formula; space group; functional; result
InAlN2; I-42d; PET-OMAD-S+D3(BJ) (machine-learned potential); unit-cell volume (16 atoms) 200.0 Å³
MnCo6; Cmcm; PET-OMat-S (machine-learned potential); unit-cell volume (Z = 4) 316.1 Å³
ReSn4; I4/mmm; DFT-HSE06; "unit-cell volume 246.6 Å³; number of formula units Z 2"
orthorhombic PtAg2Cu3; Pmmm; DFT-PBEsol; "unit-cell volume 83.02 Å³; number of formula units Z 1"
hexagonal Li6CSe; P-6m2; PET-OMAD-S (machine-learned potential); "unit-cell volume 104.5 Å³; number of formula units Z 1"
monoclinic MgNbVO6; Cm; LDA+U; "unit-cell volume 203.3 Å³; number of formula units Z 2"
orthorhombic LiAg3Pd2H4; Amm2; DFT-PBE; "unit-cell volume 228.3 Å³; number of atoms in the cell 20"
TaP4S6Cl5; P-1; r²SCAN+rVV10; "unit-cell volume 790.4 Å³; number of atoms in the cell 32"
orthorhombic MnNb3O6; Immm; DFT-PBE; "unit-cell volume 477.6 Å³; number of formula units Z 4"
cubic Cu9NTe3; Pm-3m; DFT-PBEsol; "unit-cell volume 199.4 Å³; number of formula units Z 1; volume per atom 15.34 Å³"
MgYNi2Bi2; P-3m1; PET-OMat-S (machine-learned potential); "unit-cell volume 122.7 Å³; number of atoms in the cell 6; volume per atom 20.46 Å³"
scheelite-type HfGeO4; -; r²SCAN+rVV10; unit-cell volume (Z = 4) 246.2 Å³